DFT results

When BaMn2Sb2 (I4/mmm) is calculated with r²SCAN+rVV10, the magnetic moment is 0.0 μB/atom.

We ran HSEsol on BaSrI4 (P21/c) and found that its magnetic moment is 0.0 μB/atom.